Computed values

1. AgGaP2Se6 (P-31c), H interstitial, growth conditions most conducive to defect formation: r²SCAN+rVV10 with HSE06 band edges midgap formation energy 1.35 eV